| Crystal | Symmetry | System | Method | Size of cubic forces relative to harmonic forces in per cent for classical thermal motion | Percentage share of four-phonon interactions in the scattering of heat-conducting phonons | Percent of lattice heat conduction due to interband phonon tunneling |
|---|---|---|---|---|---|---|
| cobalt phosphosulfide (CoPS) | Pbca, no. 61 | at T = 300 K | r2SCAN | 11 | 3 | 1 |